GGA-PBE predicts that GdPt2Zn in Fm-3m has a crystallographic density Dx of 13.66 g/cm^3, an E_compound − E_competing phases of 129 meV per atom, a cohesive energy Ec of 4.75 eV per atom and a N(EF) of 0.47 per eV per atom. r²SCAN predicts that ordered Ba0.5Sr0.5ZrO3 in P4/mmm has a crystallographic density Dx of 5.74 g/cm^3, an E_compound − E_competing phases of 25 meV per atom and a cohesive energy Ec of 6.79 eV per atom. GGA-PBEsol predicts that wurtzite aluminum phosphide has a crystallographic density Dx of 2.354 g/cm^3, a mean nearest-neighbour distance of 2.366 Å, an a-axis length of 3.860 Å, a c-axis lattice parameter of 6.337 Å and a mean distance between the aluminum site and the 4 closest atoms of 2.368 Å. When AlP (cubic, F-43m) is measured, the density is 2.4 g/cm³ (300 K). r²SCAN predicts that Pd6PtHg2Tl in Cmmm has a crystallographic density Dx of 14.38 g/cm^3, an E_compound − E_competing phases of 31 meV per atom, a cohesive energy Ec of 3.50 eV per atom and a N(EF) of 0.68 per eV per atom.